{"formula": "Lu3B5O12", "sg": "Pmna", "case": "Be on B's site, site 8i at 0.2 0.47 0.85", "xc": "r²SCAN with HSE06 band edges", "remark": "further charges may be stable", "luminescence band width at room temperature for capture of an electron by the defect with charge 0 [eV]": 0.80}
{"formula": "NpCuCaSe3", "sg": "#63", "xc": "r²SCAN shifted to the HSE06 gap", "computed excess of the optical onset over the energy gap [eV]": 0.32, "direct absorption edge (α = 10 μm⁻¹) [eV]": 2.45, "optical absorption coefficient for vertical transitions at a wavelength of 589 nm [per μm]": 7.1, "η_max of an ideal 0.5 μm thick solar cell (direct transitions only) [%]": 23.4}
{"formula": "K3Er2BiTe6", "sg": "C2/m", "xc": "hybrid DFT (HSE06)", "remark": "4f levels left out", "computed bandgap energy [eV]": 2.72}
{"formula": "Pt2ZrScSr", "sg": "#119", "xc": "DFT (r2SCAN)", "g(E_F) [per eV per atom]": 0.91}